{"formula": "YSc₂Pd₃", "sg": "P4/mmm, #123", "xc": "PET-OMat-S (machine-learned potential)", "volume of the conventional unit cell [Å³]": 116.2, "number of atoms in the cell": 6}
{"formula": "MoHfFeAl", "sg": "P4mm", "xc": "DFT (r2SCAN)", "volume of the conventional unit cell (4 atoms) [Å³]": 63.70, "volume per atom [Å³]": 15.93}
{"formula": "Cs₂Na₃LiAsP", "sg": "Pm, #6", "xc": "DFT (PBEsol)", "cell volume V [Å³]": 243.8, "number of atoms in the cell": 8, "volume per atom [Å³]": 30.47}
{"formula": "Cs₂AgYCl₆", "sg": "Fm-3m, #225", "xc": "DFT (PBEsol)", "cell volume [Å³]": 1181, "number of atoms in the cell": 40}
{"formula": "rock-salt LiCl", "sg": "Fm-3m", "xc": "DFT (LDA)", "conventional cell volume (8 atoms) [Å³]": 122.4}
{"formula": "monoclinic gallium sesquioxide", "xc": "DFT (PBE)", "unit cell volume [Å³]": 219.4, "number of atoms in the cell": 20, "volume per atom [Å³]": 10.97}
{"formula": "PtN₂O₂", "sg": "R-3m, #166", "xc": "vdW-DF3-opt2", "cell volume V (hexagonal axes, Z = 3) [Å³]": 203.7}
{"formula": "SnZnS₂", "sg": "P3m1, #156", "xc": "rev-vdW-DF2", "unit-cell volume [Å³]": 189.8, "number of formula units Z": 2}
{"formula": "Hf₆VMoSi₄", "sg": "C2/m, #12", "xc": "hybrid DFT (HSE06)", "volume of the conventional unit cell [Å³]": 416.2, "number of formula units Z": 2}
{"formula": "AuPd4", "sg": "I4/mmm", "xc": "EAM (force field)", "cell volume (10 atoms) [Å³]": 154.7}
{"formula": "ordered Mg₀.₈Cd₀.₂Se", "sg": "P3m1, #156", "xc": "r²SCAN+rVV10", "unit cell volume [Å³]": 530.4, "number of atoms in the cell": 20}
{"formula": "NbNiSi", "sg": "F-43m, #216", "xc": "DFT (PBEsol)", "unit cell volume (12 atoms) [Å³]": 178.1}